Calculations on Cd$_{3}$In$_{2}$Se$_{3}$S$_{3}$ (space group R3) with r2SCAN+rVV10 yield a centroid of the occupied Se 4p PDOS (E$_{VBM}$ = 0) of -1.89 eV, a per-atom electron population of the occupied S(3p) states of 4.8 and a centroid of the occupied S 3p PDOS (E$_{VBM}$ = 0) of -2.30 eV.
Calculations on InGa$_{3}$Sb$_{2}$As$_{2}$ (space group P3m1) with GGA-PBEsol yield a density of electronic states g(E) within roughly 0.2 eV on either side of the Fermi level of 0.035 states/eV per atom, a Hill-averaged shear modulus G$_{H}$ of 30.61 GPa, an isotropic Young's modulus in the Voigt–Reuss–Hill (VRH) scheme of 77.61 GPa, a single-crystal elastic constant C11 of 98.93 GPa, a single-crystal elastic constant C12 of 38.71 GPa and a single-crystal elastic constant C13 of 26.53 GPa.
Calculations on GeO$_{2}$ (space group I$\bar{4}$2d) with r²SCAN yield an enthalpy of formation of -1.75 eV atom⁻¹. When GeO2 (quartz type, P3121) is measured, the formation enthalpy is -131.7 kcal/mol.
With r²SCAN, we obtain for Ca$_{2}$Mg$_{5}$Zn$_{5}$ (space group Pmmm) a C44 of 28.9 GPa, a C55 of 34.3 GPa and a C66 of 38.1 GPa.
Calculations on InTlH6 (space group Fm-3m) with SevenNet-0 (machine-learned potential) yield a bulk modulus B of 51 GPa.
With r2SCAN+rVV10 with HSE06 band edges, we obtain for an IrSi(011)/Dy$_{2}$O$_{3}$(110) Schottky contact (remark: this method failed a lab check: a barrier's change between two metals on one substrate; 4f levels left out) an n-type Schottky barrier of 1.62 eV and a p-type Schottky barrier of 3.87 eV.
With r2SCAN+rVV10, we obtain for MgSb (space group Pbca) an avg. Bader vol. (Mg) of 7.4 Å3 and an avg. Bader vol. (Sb) of 46.2 Å3.
Calculations on Co$_{14}$Al (space group P4$_{2}$/mnm) with r²SCAN yield a density ρ of 8.56 g cm⁻³, a signed distance to the hull of all other phases (positive above) of 94 meV per atom, an E$_{coh}$ of 4.63 eV atom⁻¹ and a density of states at the Fermi level of 0.92 per eV per atom.
With the study of a defect (r2SCAN+rVV10, against HSE06's band edges, with one trapped carrier's self-interaction removed), we obtain for $\mathrm{As_{Se}}$ in cubic Na$_{3}$PSe$_{4}$ (space group I$\bar{4}$3m) an E$_{form}$ (mid-gap Fermi level, growth conditions favoring the defect) of 1.31 eV.
With HSE06+SOC, we obtain for MgSe0.125Te0.875/CdSe0.375Te0.625 on MgTe(110) a conduction band offset ΔE$_{c}$ (positive if lower in MgSe$_{0.125}$Te$_{0.875}$) of -1.182 eV, a valence band offset ΔE$_{v}$ (positive if lower in CdSe$_{0.375}$Te$_{0.625}$) of -0.540 eV, a computed bandgap of MgSe$_{0.125}$Te$_{0.875}$ of 2.784 eV and a computed bandgap of CdSe$_{0.375}$Te$_{0.625}$ of 1.061 eV.
With r²SCAN, we obtain for YZn2Si2 (space group C2/m) (on the lattice of YAl2Si2) a density of electronic states g(E) within roughly 0.2 eV on either side of the Fermi level of 0.303 states/eV per atom, a direction-averaged Drude plasma frequency of 5.845 eV and a directionally averaged resistivity–mean free path product of 12.97 10⁻¹⁶ Ω m².
Calculations on CaLa$_{4}$Si$_{3}$O$_{13}$ (space group P$\bar{3}$) with r2SCAN+rVV10 yield a density ρ of 5.16 g cm⁻³, a signed distance to the hull of all other phases (positive above) of -44 meV per atom and an E$_{coh}$ of 6.98 eV atom⁻¹.
With r²SCAN, we obtain for Rh$_{3}$Pt$_{2}$Ga$_{3}$ (space group Immm) an electronic density of states N(E$_{F}$) with SO coupling of 0.61 per eV per atom.
Calculations on Zn$_2$Rh$_5$U (space group I4/mmm) with r²SCAN yield a Re(ε) at 633 nm of 8.3 and an imaginary permittivity ε″ at 633 nm of 35.
With r²SCAN, we obtain for TiCuSn (space group P6$_{3}$/mmc) a Ti-3d N(E$_{F}$) per eV per Ti atom of 0.85, a Cu-3d N(E$_{F}$) per eV per Cu atom of 0.064, a Sn-5s N(E$_{F}$) per eV per Sn atom of 0.005 and a Sn-5p N(E$_{F}$) per eV per Sn atom of 0.065.
With PBEsol+SOC, we obtain for CrSnS$_{2}$ (space group R$\bar{3}$m) (collinear up-up-down state) a density of electronic states g(E) within roughly 0.4 eV on either side of the Fermi level of 0.549 states/eV per atom, a highest spin magnetic moment among all atomic sites of 2.701 Bohr magnetons, a highest atom-resolved orbital moment m$_{L}$ in absolute value of 0.026 Bohr magnetons and an energy relative to the ferromagnetically initialized state of -0.883 meV per Cr atom.